formula	symmetry	method	result
Mn8BC3	P422	PET-OMat-S (machine-learned potential)	volume of the conventional unit cell 103.6 Å³; number of atoms in the cell 12
Zr4AlN3	P63/mmc	PET-OMat-S (machine-learned potential)	unit-cell volume (16 atoms) 229.5 Å³
VTi4Ge3	I4/mcm	DFT (r2SCAN)	unit cell volume (Z = 4) 491.3 Å³
carbon (C)	Fd-3m	BLYP	unit cell volume 48.04 Å³; number of atoms in the cell 8
Ga9Pd3Y2	C2/c	DFT (r2SCAN)	unit cell volume (Z = 4) 958.2 Å³
In2B3PSb4	R3m	DFT (PBE)	volume of the conventional unit cell (hexagonal axes) 669.1 Å³; number of formula units Z 3
PtK2Te2	Immm	DFT (r2SCAN)	unit-cell volume 327.0 Å³; number of formula units Z 2; volume per atom 32.70 Å³
Al5NiAgRh	P3m1	DFT (r2SCAN)	conventional cell volume 120.7 Å³; number of atoms in the cell 8
VMoWC3	P-6	hybrid DFT (HSE06)	conventional cell volume (6 atoms) 58.81 Å³
Cu2PbO2	C2/c	r2SCAN+rVV10	volume of the unit cell (Z = 4) 292.6 Å³
WHfO5	I4mm	DFT (PBE)	cell volume (Z = 2) 274.1 Å³; volume per atom 19.58 Å³
Ga2InSe3	Cm	r2SCAN+D3(BJ)	volume of the unit cell (24 atoms) 627.5 Å³
zinc silicate phase II	-	DFT (r2SCAN)	unit cell volume 316.7 Å³; number of formula units Z 4; volume per atom 11.31 Å³
AlZn2CuS4	I-42m	DFT (r2SCAN)	volume of the unit cell (Z = 2) 303.5 Å³
TaTiSi	I4/mmm	SG4	volume of the conventional unit cell (Z = 4) 194.9 Å³
Si3O6I	C2/m	DFT (r2SCAN)	conventional cell volume (80 atoms) 1592 Å³
L12 Rh3Ta	-	B3LYP	unit-cell volume (Z = 1) 59.44 Å³
GaZr3	Pnma	DFT (PBE)	cell volume (Z = 4) 347.4 Å³
MgGa2GeN4	I-42m	hybrid DFT (HSE06)	unit-cell volume (16 atoms) 184.2 Å³
Sn3Cd3Lu2	R-3m	DFT-LDA	conventional cell volume (hexagonal axes, Z = 3) 523.4 Å³
zinc tungstate (ZnWO4)	I41/a	hybrid DFT (HSE06)	unit-cell volume (Z = 4) 277.2 Å³
Al3Rh	Cmcm	SOGGA11	cell volume (16 atoms) 248.3 Å³
Ga2Al3Sb5	R3m	BLYP	unit cell volume (hexagonal axes) 968.6 Å³; number of formula units Z 3; volume per atom 32.29 Å³
In4Ag	I4/mmm	DFT (PBE)	cell volume V (Z = 2) 250.3 Å³
ZrMgLu3N5	Cm	DFT (r2SCAN)	unit cell volume 252.2 Å³; number of formula units Z 2; volume per atom 12.61 Å³
Ni2Co3Fe5	Cmmm	SevenNet-l3i5 (machine-learned potential)	volume of the conventional unit cell (20 atoms) 225.3 Å³
PbBr2	P42/mnm	DFT (r2SCAN)	unit cell volume (Z = 2) 231.6 Å³; volume per atom 38.60 Å³
PdNbGe	P-62m	MS-PBEl	unit-cell volume 141.3 Å³; number of formula units Z 3
Ni2Co2GeSi	P4/mmm	MACE-MPA-0 (machine-learned potential)	unit cell volume 155.4 Å³; number of formula units Z 2; volume per atom 12.95 Å³
barium metasilicate (BaSiO3)	Pnma	r2SCAN+rVV10	volume of the conventional unit cell (Z = 4) 314.8 Å³; volume per atom 15.74 Å³
RuRe2B	Cmc21	DFT (r2SCAN)	unit cell volume 193.4 Å³; number of atoms in the cell 16
GaAl3P2Sb2	C2	DFT (r2SCAN)	conventional cell volume 391.4 Å³; number of formula units Z 2; volume per atom 24.46 Å³